Simulation summary

According to DFT (r2SCAN), intermetallic CoCu5 (space group C2/m) has an energy above the convex hull of 85 meV/atom, an E_coh of 3.95 eV atom⁻¹, a DOS(EF) of 0.39 per eV per atom, an unenhanced Sommerfeld coefficient γ of 5.46 mJ/(mol K²) and a crystal density of 9.12 g/cm³.
At the DFT (r2SCAN) level, Sr2Ga2S5 (space group Pbca) shows a molar heat capacity at constant volume at 50 K of 60.3 J/(mol K), a molar heat capacity at constant volume at 100 K of 126.9 J/(mol K), a molar heat capacity at constant volume at 200 K of 186.3 J/(mol K), a molar heat capacity at constant volume at 298 K of 205.2 J/(mol K), a molar heat capacity at constant volume at 600 K of 219.6 J/(mol K) and a molar heat capacity at constant volume at 1000 K of 222.3 J/(mol K).
According to r²SCAN+rVV10, potassium manganese selenide (K2MnSe2) (space group Ibam) has a molar heat capacity at constant volume at 50 K of 53.5 J/(mol K), a molar heat capacity at constant volume at 100 K of 94.0 J/(mol K), a molar heat capacity at constant volume at 200 K of 115.0 J/(mol K), a molar heat capacity at constant volume at 298 K of 120.5 J/(mol K), a molar heat capacity at constant volume at 600 K of 123.5 J/(mol K) and a molar heat capacity at constant volume at 1000 K of 124.5 J/(mol K).
According to PET-OMAD-S (machine-learned potential), Hf2O (space group P-3m1) has a lowest zone-center optical phonon frequency (negative if imaginary) of 86.81 cm^-1, an isotropically averaged linear thermal expansion coefficient (TEC) at 300 K of 8.898 ×10⁻⁶ K⁻¹, an in-plane (⊥ c) coefficient of linear thermal expansion at 300 K of 3.328 ×10⁻⁶ K⁻¹, a CTE ∥ c at 300 K of 20.04 ×10⁻⁶ K⁻¹, a Grüneisen coefficient at a temperature of 300 K of 1.758 and a Cp at 300 K of 69.06 J/(mol K).
According to DFT (r2SCAN), Mn2ZnN (space group R3m) has an energy above the convex hull of 49 meV/atom, an E_coh of 3.54 eV atom⁻¹, a DOS(EF) of 0.30 per eV per atom, an unenhanced Sommerfeld coefficient γ of 2.88 mJ/(mol K²) and a crystal density of 6.53 g/cm³.
According to DFT (r2SCAN), HfPtZn (space group P-62m) has an energy above the convex hull of 31 meV/atom, an E_coh of 5.38 eV atom⁻¹, a DOS(EF) of 0.50 per eV per atom, an unenhanced Sommerfeld coefficient γ of 3.51 mJ/(mol K²), a crystal density of 14.26 g/cm³ and a spin-orbit-corrected formation energy per atom of -0.875 eV atom⁻¹.
According to r²SCAN+rVV10, Ag2 Se4 Si1 Sr1 (space group I222) has a vibrational entropy at 50 K of 65.6 J/(mol K), a vibrational entropy at 100 K of 148.0 J/(mol K), a vibrational entropy at 200 K of 260.0 J/(mol K), a vibrational entropy at 298 K of 332.8 J/(mol K), a vibrational entropy at 600 K of 468.0 J/(mol K) and a vibrational entropy at 1000 K of 568.8 J/(mol K).
At the DFT (r2SCAN) level, Al2 C1 O1 (space group I-42d) shows a vibrational entropy at 50 K of 0.8 J/(mol K), a vibrational entropy at 100 K of 6.4 J/(mol K), a vibrational entropy at 200 K of 27.2 J/(mol K), a vibrational entropy at 298 K of 49.6 J/(mol K), a vibrational entropy at 600 K of 104.4 J/(mol K) and a vibrational entropy at 1000 K of 151.2 J/(mol K).
At the DFT (r2SCAN) level, barium aluminum oxide (BaAl4O7) (space group Pmn21) shows a molar heat capacity at constant volume at 50 K of 36 J/(mol K), a molar heat capacity at constant volume at 100 K of 82 J/(mol K), a molar heat capacity at constant volume at 200 K of 152 J/(mol K), a molar heat capacity at constant volume at 298 K of 200 J/(mol K), a molar heat capacity at constant volume at 600 K of 264 J/(mol K) and a molar heat capacity at constant volume at 1000 K of 286 J/(mol K).
According to PBEsol+DMFT, intermetallic ScV2Ga4 (space group I4/mmm) has a Sommerfeld coefficient γ of 11.207 mJ/(mol K²).
According to PBEsol+DMFT, cobalt nickel indium antimonide (CoNi2InSb) (space group P3m1) has a Sommerfeld coefficient γ of 14.030 mJ/(mol K²).
According to DFT (r2SCAN), tetragonal BaNi2As2 has a vibrational entropy at 50 K of 30.0 J/(mol K), a vibrational entropy at 100 K of 77.5 J/(mol K), a vibrational entropy at 200 K of 148.0 J/(mol K), a vibrational entropy at 298 K of 194.5 J/(mol K), a vibrational entropy at 600 K of 279.5 J/(mol K) and a vibrational entropy at 1000 K of 342.5 J/(mol K).
At the r²SCAN+rVV10 level, amorphous In64Ga36 oxide (remark: a learned potential made the glass) shows a S_vib(300 K) of 2.57 k_B per atom and an E_ZPE of 63.8 meV/atom.
According to PET-OMAD-S (machine-learned potential), PtS-type PtO has an entropy at 298.15 K of 44.26 J/(mol K).
According to DFT (r2SCAN), Y7In3C2 (space group Cmmm) has an energy above the convex hull of 44 meV/atom, an E_coh of 4.91 eV atom⁻¹, a DOS(EF) of 0.60 per eV per atom, an unenhanced Sommerfeld coefficient γ of 17.0 mJ/(mol K²) and a crystal density of 5.65 g/cm³.
At the PBEsol+DMFT level, iron aluminum silicide (Fe3Al2Si) (space group P-3m1) shows a Sommerfeld coefficient γ of 21.618 mJ/(mol K²).